Simulation summary

1. orthorhombic BaCaFeSe$_{3}$ (space group Cmcm): r²SCAN+rVV10 energy offset ΔE to the next same-spin valence band 0.86 eV
2. triclinic OsTe$_{2}$Cl$_{12}$ (space group P-1): r²SCAN+rVV10 energy offset ΔE to the next same-spin valence band 0.41 eV
3. orthorhombic CsCoRhF$_{6}$ (space group Imma): r²SCAN+U energy offset ΔE to the next same-spin valence band 0.00 eV
4. Rb4U3PuS12 (space group Im-3m): r²SCAN+rVV10 energy offset ΔE to the next same-spin valence band 0.00 eV
5. orthorhombic Pr$_{3}$RuO$_{7}$ (space group Amm2): r²SCAN energy offset ΔE to the next same-spin valence band 0.01 eV
6. Li3Mn2US6 (space group No. 12): r²SCAN energy offset ΔE to the next same-spin valence band 0.13 eV
7. monoclinic Mn$_{2}$Ti$_{3}$O$_{8}$ (space group C2/m): r²SCAN+U energy offset ΔE to the next same-spin valence band 0.28 eV
8. GdAuOSe (space group Cmme): r²SCAN energy offset ΔE to the next same-spin valence band 0.82 eV